DFT results

## SrNi2Ge (R-3m)
PBEsol+DMFT results
electronic specific heat coefficient: 7.180 mJ/(mol K²)